Simulation summary

Q: What does PW91 give for PdFe (space group Pm-3m) (remark: not the ground state)?
A: The magnetic moment is 3.32 μB per formula unit.

Q: What does r2SCAN+U give for calcium metagermanate perovskite (space group Pnma)?
A: The M_tot is 0.00 μB per formula unit.

Q: What does DFT-r2SCAN give for BaCuSeCl (space group P4/nmm)?
A: The total magnetic moment is 0.00 μB per formula unit.

Q: What does DFT-r2SCAN give for cubic pyrochlore scandium pyrogermanate?
A: The magnetic moment is 0.00 μB per formula unit.